r²SCAN+rVV10 gives ordered In₀.₈₇₅Al₀.₁₂₅As (space group F4̄3m) (calculated at 300 K) a frequency below which heat is carried (50%) of 33 cm-1 and a frequency below which heat is carried (90%) of 70 cm-1.

r²SCAN gives Mg₄HfPt₅ (space group P4/mmm) a plasma frequency of 5.93 eV, a rms Fermi velocity of 7.41 ×10⁵ m/s, a resistivity times mean free path of 11.1 ×10⁻¹⁶ Ω m², a lowest plasma frequency of 5.70 eV, a highest plasma frequency of 6.04 eV and a resistivity times mean free path along best axis of 10.1 ×10⁻¹⁶ Ω m².

HSE06 predicts that WRhPd6 (space group P4/mmm) (remark: doubtful: it includes the strain energy of another functional's geometry) has a formation energy of -0.03 eV per atom.

HSE06 gives Sr₄GaAs₄ (space group P4₂/nmc) a calculated band gap of 0.00 eV.

r²SCAN predicts that KAg₅S₃ (space group P6̄2c) has an energy above hull of 0.0 meV/atom, a cohesive energy of 3.08 eV/atom and a density of 5.49 g/cm³.

r²SCAN+rVV10 gives Rb₃Ce₃ThSe₈ (space group R3̄m) a calculated band gap of 0.97 eV.

HSE06 predicts that A-site-ordered perovskite GdCu₃Mn₄O₁₂ has a calculated gap of one spin of 3.37 eV.

r²SCAN predicts that Rh5PtGa6 (space group Immm) has a resistivity times mean free path along worst axis of 19.5 ×10⁻¹⁶ Ω m².

r²SCAN predicts that BaNb₂O₃(PO₄)₂ (space group R3̄m) has an electrons per atom (filled shells, O 2p) of 5.0 and a band centre from the valence band top (filled shells, O 2p) of -2.68 eV.

PET-OMAD-S (machine-learned potential) gives CaSnSSe (space group Pmm2) a bulk modulus of 44 GPa.

r²SCAN+U gives sarcopside-type Co₃(PO₄)₂ (calculated at 600 K) a frequency below which heat is carried (50%) of 68 cm-1 and a frequency below which heat is carried (90%) of 195 cm-1.

r²SCAN+rVV10 gives ZrO₂–La₂O₃–BaO–GeO₂ glass (49.4 mol% ZrO₂, 23.5 mol% La₂O₃, 18.5 mol% BaO, 8.6 mol% GeO₂) (remark: a learned potential made the glass) a mean Born charge (Ba) of 2.80 e, a mean Born charge (Ge) of 3.33 e, a mean Born charge (La) of 4.11 e, a mean Born charge (O) of -2.48 e and a mean Born charge (Zr) of 4.82 e.